First-principles data

Within DFT (r2SCAN), NbIrCo (P63/mmc) (+3.6% uniaxial strain along [11-20], other dimensions held) is found to have a minimum optical phonon frequency ω$_{min}$ at the Γ point (imaginary modes negative) of 80.94 cm^-1.
MoNiSn (P63/mmc) was studied in PET-OMat-S (machine-learned potential), where its minimum optical phonon frequency ω$_{min}$ at the Γ point (imaginary modes negative) equals 67.76 cm^-1.
Sc$_{2}$Hf$_{2}$O$_{7}$ (Fd$\bar{3}$m) was studied in DFT (r2SCAN), where its minimum optical phonon frequency ω$_{min}$ at the Γ point (imaginary modes negative) equals -138.7 cm^-1, its one-third of the trace of the high-frequency dielectric tensor equals 4.763, its direction-averaged n(0) equals 2.182 and its Δn (n$_{e}$ − n$_{o}$) equals 0.000.
Within MACE-MPA-0 (machine-learned potential), MgBiO$_{3}$ (R$\bar{3}$) (+2% biaxial strain in the (10-10) plane) is found to have a minimum optical phonon frequency ω$_{min}$ at the Γ point (imaginary modes negative) of 87.61 cm^-1.